## rhombohedral BaCN2
r2SCAN shifted to the HSE06 gap results
static index of refraction (electronic only): 1.83
high-frequency relative permittivity: 3.34
optical constant n at 589 nm: 1.87
long-wavelength Δn: 0.302
refractive-index anisotropy at 589 nm: 0.334
Abbe number (νd): 25